monoclinic Zn2Cd4Se3Te3 (Cm); DFT-HSE06; cell volume (24 atoms) 718.5 Å³; volume per atom 29.94 Å³